First-principles data

crystal  symmetry  method  average Bader volume of K [Å^3]  average Bader volume of Zn [Å^3]  average Bader volume of B [Å^3]  average Bader volume of O [Å^3]
KZnB3O6  P-1  r2SCAN  19.4  11.5  1.5  16.5